DFT results

PdP3O9 (space group P-1, #2) by r2SCAN → vibrational Helmholtz energy A_vib at 50 K 98 meV per atom, vibrational Helmholtz energy A_vib at 100 K 97 meV per atom, vibrational Helmholtz energy A_vib at 200 K 90 meV per atom, vibrational Helmholtz energy A_vib at 298 K 77 meV per atom, vibrational Helmholtz energy A_vib at 600 K 8 meV per atom, vibrational Helmholtz energy A_vib at 1000 K -134 meV per atom
CaNiTi2O6 (space group C2/c, #15) by r²SCAN+U → valence band edge splitting ΔE_v between spin channels 0.41 eV, CBM offset between the two spin channels 0.02 eV
Mn2O(PO4) (space group P-1, #2) by r²SCAN+U → ΔE_f -2.29 eV per atom
Bi2TeS2 (space group R-3m) by r2SCAN → shear modulus μ 14 GPa, Young's modulus (Y) 35 GPa
HfTa2P(100) surface (space group Cmcm, #63), terminated by HfTa2P over HfTa2P by r2SCAN → γ_surf 2.73 J/m2
Ag2TiTeO6 (space group R3, #146), at 300 K by r2SCAN → lattice thermal conductivity κ_L in the a direction 1.9 W/(m·K), b-axis lattice thermal conductivity 1.9 W/(m·K), lattice thermal conductivity along the c axis 0.83 W/(m·K)
CaMgCu (space group P31m, #157), neutral calcium interstitial (Ca(i)), 27-atom cell, from the pure elements by LDA (remark: doubtful: it includes the strain energy of another functional's geometry) → ΔE_f 1.32 eV
LiSrMnCl6 (space group C2, #5) by r²SCAN+U+rVV10 shifted to the HSE06 gap → n_∞ 1.88, ε_∞ 3.52, n at 589 nm 1.79, long-wavelength Δn 0.224, birefringence at 589 nm 0.275, direct absorption edge (α = 1 μm⁻¹) 1.85 eV
LaGaSeS (space group Pm, #6) by PBEsol → total (electronic + ionic) dielectric constant 21.8
Si2CN4 (space group Aea2, #41), +1.2% uniaxial strain along [100] by PET-MAD-S 1.6 (machine-learned potential) → softest optical mode frequency at q = 0 (negative if unstable) 101.1 1/cm
Ba2TmAg5S6 (space group C2/m, #12) by r2SCAN → ΔE_f -1.24 eV per atom
Ba2InReO6 (space group Fm-3m, #225) by r2SCAN → Re–O nearest-neighbor distance 1.97 Å, In–O nearest-neighbor distance 2.15 Å, Ba–O nearest-neighbor distance 2.92 Å
B1 AlN by HSE06 → κ_ph at 300 K along the most thermally conductive direction, from the BTE at the HSE06 level 80.67 W/(m·K)
Ag2CuAsSe4 (space group I-4, #82), free holes by r²SCAN with spin–orbit coupling (remark: The undoped crystal's own electrons and holes change the coefficient by 10 μV/K or more up to 10¹⁹ per cm³ at 300 K, up to 10²⁰ at 600 K and up to 10²⁰ at 900 K, and the second set's often at heavier doping and lower temperature too. Those values, of which some even have their sign reversed, hang on the gap, and on giving electrons and holes the same relaxation time. r2SCAN can close a real gap. HSE06 gives these bands a gap of 0.41 eV) → thermopower S with 1e+18 carriers/cm³ at 900 K 1 μV K⁻¹, thermopower S with 1e+19 carriers/cm³ at 900 K 12 μV K⁻¹, thermopower S with 1e+20 carriers/cm³ at 900 K 110 μV K⁻¹, thermopower S with 1e+21 carriers/cm³ at 900 K 142 μV K⁻¹
GaAs1−xSbx (x = 0.8125)/InxGa1−xAs (x = 0.6875) interface, (001) orientation, at the in-plane lattice constant of InP by HSE06 with spin–orbit coupling → ΔE_c (In0.6875Ga0.3125As relative to GaAs0.1875Sb0.8125) -0.768 eV, ΔE_v (GaAs0.1875Sb0.8125 relative to In0.6875Ga0.3125As) 0.616 eV, computed energy gap of GaAs0.1875Sb0.8125 0.630 eV, computed energy gap of In0.6875Ga0.3125As 0.477 eV
Sc4SbS2 (space group Cmcm) by HSE06 → ΔE_f -1.56 eV per atom